DFT results

formula  symmetry  functional  real permittivity ε′ at 633 nm  dielectric loss factor ε″ at 633 nm wavelength
La5Ni5Zn2  C2/m, monoclinic  DFT-r2SCAN  0.26  22
Ba2ZnAl4Si3  P-4m2, tetragonal  DFT-r2SCAN  -0.65  22
Ti8CO3  C2/m, monoclinic  DFT-r2SCAN  2.9  19
Y6MgNi2  Immm  DFT-r2SCAN  -4.3  16
NiAs-type zirconium monotelluride  -  DFT-r2SCAN  0.30  17
Co2Si3P  P-4m2, tetragonal  DFT-r2SCAN  5.6  7.8
B2 YTl  -  DFT-r2SCAN  -5.1  26
La2Pd9Bi  P4/mmm  DFT-r2SCAN  10  21
Sr2Ni2Cu  R-3m, rhombohedral  r²SCAN+rVV10  -3.8  8.9
CaZnSi  P63/mmc  DFT-r2SCAN  16  22
Y2Pd3Au2  C2/m, monoclinic  DFT-r2SCAN  0.45  14
CaMg12Zn5  Immm, orthorhombic  DFT-r2SCAN  -26  17
Mg2Pd4Al3  C2/m, monoclinic  DFT-r2SCAN  -10  7.8
Pd5CuGa6  Cmmm, orthorhombic  DFT-r2SCAN  -7.9  13
Zr9Mo4Co  P63/mmc, hexagonal  DFT-r2SCAN  -3.8  28
LaScPd2Si2  P-3m1, trigonal  DFT-r2SCAN  3.2  13
LaPt4In6  I-42m, tetragonal  DFT-r2SCAN  17  26
YAg3Zn8  P3m1, trigonal  DFT-r2SCAN  -15  25
YScMg2Ag4  R-3m, rhombohedral  DFT-r2SCAN  -5.2  7.0
Mg2Au4GaSn  R-3m, rhombohedral  DFT-r2SCAN  -27  28
YCrAl5  P4/mmm, tetragonal  DFT-r2SCAN  1.1  20
Rh3Se2  C2/c, monoclinic  DFT-r2SCAN  2.3  26
ScHfGe  P4/nmm, tetragonal  DFT-r2SCAN  10  20
Ca2AuTe  Cmcm, orthorhombic  r²SCAN+rVV10  8.4  2.7
BaAg2SbAs  P4/nmm  r²SCAN+rVV10  4.3  4.7
Au2TiAl  P4/mmm  DFT-r2SCAN  3.5  20
CoRhIr2  I4/mmm  DFT-r2SCAN  -23  46
Ca2MgSn  P4/mmm, tetragonal  DFT-r2SCAN  -1.1  18
ZrCu6In6  Immm, orthorhombic  DFT-r2SCAN  2.0  23
Co2ZnSi  Fm-3m  DFT-r2SCAN  0.63  17
La3Cu3Zn8  Immm, orthorhombic  DFT-r2SCAN  -9.2  20
Cr6GaAl  Pm-3, cubic  DFT-r2SCAN  10  19